SnFe6Ge [#123] by r2SCAN with spin-orbit coupling, self-consistent -> self-consistent anisotropy constant K in r2SCAN 1.19 MJ/m³, self-consistent anisotropy energy per magnetic atom in r2SCAN 0.130 meV